Calculated properties

crystal	symmetry	system	theory	remark	result
orthorhombic Fe3Ir13	No. 38	-	PBEsol+DMFT	-	electronic heat capacity coefficient γ 90.67 mJ/(mol K²)
monoclinic Cu2TiTe3	No. 12	-	PBEsol+DMFT at 600 K with a fixed double counting	-	magnetic ions' share of the states at the poorer edge of the gap by DMFT, taken as 0 if there is no gap or a wide band sets it 0.00 %; electronic heat capacity coefficient by DMFT 1.698 mJ/(mol K²)
amorphous 50CaO·50SiO2	-	-	r²SCAN+rVV10	a learned potential made the glass	vibrational entropy at 300 K 2.09 k_B per atom; zero-point energy 84.6 meV/atom
Heusler TiCo2Ge (110) surface	-	d_slab = 6.1 Å	PBEsol+DMFT	-	electronic heat capacity coefficient γ 11.132 mJ/(mol K²)
tetragonal Ni2Al3	No. 139	-	PBEsol+DMFT	-	electronic heat capacity coefficient γ 2.990 mJ/(mol K²)
hexagonal LaAg2	No. 191	-	DFT (r2SCAN)	-	energy above hull 7 meV/atom; cohesive energy 3.52 eV/atom; states at Fermi level 0.77 per eV per atom; unenhanced Sommerfeld coefficient 5.49 mJ/(mol K²); density 7.93 g/cm³
amorphous C69H31 at 1.988 g/cm³	-	-	r²SCAN+rVV10	a learned potential made the glass	vibrational entropy at 300 K 0.643 k_B per atom; zero-point energy 212 meV/atom
orthorhombic Zr4RhAg	No. 65	-	PBEsol+DMFT	-	electronic heat capacity coefficient γ 7.722 mJ/(mol K²)
tetragonal TiNbZn2	No. 123	-	DFT (r2SCAN)	-	energy above hull 31 meV/atom; cohesive energy 3.71 eV/atom; states at Fermi level 0.59 per eV per atom; unenhanced Sommerfeld coefficient 5.56 mJ/(mol K²); density 7.28 g/cm³
orthorhombic Ni5AsSe2	No. 69	-	PBEsol+DMFT	-	electronic heat capacity coefficient γ 18.080 mJ/(mol K²)
Ba3Pd4Sn2	C2/m	-	DFT (r2SCAN)	-	energy above hull 80 meV/atom; cohesive energy 3.92 eV/atom; states at Fermi level 0.57 per eV per atom; unenhanced Sommerfeld coefficient 12.06 mJ/(mol K²); density 6.86 g/cm³; formation energy with spin-orbit coupling -0.686 eV/atom
orthorhombic VMnRhIr	No. 47	-	DFT (r2SCAN)	-	energy above hull 74 meV/atom; cohesive energy 5.57 eV/atom; states at Fermi level 0.92 per eV per atom; unenhanced Sommerfeld coefficient 8.68 mJ/(mol K²); density 12.27 g/cm³; formation energy with spin-orbit coupling -0.450 eV/atom
hexagonal Y5Bi3S	No. 193	-	r²SCAN+rVV10	-	energy above hull 0.0 meV/atom; cohesive energy 4.90 eV/atom; states at Fermi level 0.55 per eV per atom; unenhanced Sommerfeld coefficient 11.79 mJ/(mol K²); density 7.76 g/cm³; formation energy with spin-orbit coupling -1.273 eV/atom
monoclinic La6GeAs2S3	No. 12	-	r²SCAN+rVV10	-	energy above hull 12 meV/atom; cohesive energy 5.77 eV/atom; states at Fermi level 0.32 per eV per atom; unenhanced Sommerfeld coefficient 9.1 mJ/(mol K²); density 5.77 g/cm³
monoclinic RbCu3F6	No. 5	-	DFT (r2SCAN)	-	energy above hull 87 meV/atom; cohesive energy 3.70 eV/atom; states at Fermi level 0.26 per eV per atom; unenhanced Sommerfeld coefficient 6.1 mJ/(mol K²); density 4.54 g/cm³
cubic Ni2P	No. 225	-	PBEsol+DMFT	-	electronic heat capacity coefficient γ 6.501 mJ/(mol K²)
Hf2Rh3Zn2	C2/m	-	DFT (r2SCAN)	-	energy above hull 72 meV/atom; cohesive energy 5.33 eV/atom; states at Fermi level 0.37 per eV per atom; unenhanced Sommerfeld coefficient 6.02 mJ/(mol K²); density 11.79 g/cm³; formation energy with spin-orbit coupling -0.763 eV/atom
cubic SrMn4F12	No. 229	-	r²SCAN+U	-	energy above hull 20 meV/atom; states at Fermi level 0.17 per eV per atom; unenhanced Sommerfeld coefficient 6.8 mJ/(mol K²); density 3.47 g/cm³
MgPt4CuGa2	R-3m	-	DFT (r2SCAN)	-	energy above hull 70 meV/atom; cohesive energy 4.85 eV/atom; states at Fermi level 0.42 per eV per atom; unenhanced Sommerfeld coefficient 8.00 mJ/(mol K²); density 14.49 g/cm³; formation energy with spin-orbit coupling -0.563 eV/atom
rhombohedral Ti2Al3Pt3	No. 166	superlattice, 1/1 stacking	PBEsol+DMFT	-	electronic heat capacity coefficient γ 13.144 mJ/(mol K²)
trigonal AuCo2InSn4	No. 164	-	PBEsol+DMFT	-	electronic heat capacity coefficient γ 13.960 mJ/(mol K²)
Sc4ZrN4	I4/m	-	r²SCAN, quasi-harmonic to first order, at constant pressure, with the electrons' part, if any	-	heat capacity at constant pressure at 300 K by r2SCAN 180.9 J/(mol K)
tetragonal MgCo2Si	No. 123	-	DFT (r2SCAN)	-	energy above hull 60 meV/atom; cohesive energy 4.17 eV/atom; states at Fermi level 0.23 per eV per atom; unenhanced Sommerfeld coefficient 2.12 mJ/(mol K²); density 6.01 g/cm³
cubic Co3PtSi8	No. 221	-	PBEsol+DMFT	-	electronic heat capacity coefficient γ 9.98 mJ/(mol K²)